Computed values

[DFT-r2SCAN] La3NpO8 (space group Pm-3m): cell volume = 169.8 Å³, number of formula units Z = 1
[rev-vdW-DF2] Sn4Sb3 (space group R-3m): volume of the conventional unit cell (hexagonal axes) = 626.4 Å³, number of formula units Z = 3
[DFT-r2SCAN] Mn2Pt2Cu3 (space group C2/m): unit cell volume = 188.6 Å³, number of formula units Z = 2, volume per atom = 13.47 Å³
[DFT-r2SCAN] TlZnInCl6 (space group P312): volume of the conventional unit cell (Z = 1) = 259.6 Å³, volume per atom = 28.84 Å³
[DFT-r2SCAN] Ge3SiO8 (space group C2/m): volume of the unit cell = 213.8 Å³, number of formula units Z = 2, volume per atom = 8.910 Å³
[DFT-PBE] Cs2NaTmF6 (space group Fm-3m): conventional cell volume = 765.6 Å³, number of formula units Z = 4, volume per atom = 19.14 Å³
[DFT-r2SCAN] Na4Cu6O5 (space group P-62c): unit cell volume = 408.9 Å³, number of formula units Z = 2
[r2SCAN+rVV10] LiNiN (space group Pmma): unit cell volume = 63.66 Å³, number of atoms in the cell = 6, volume per atom = 10.61 Å³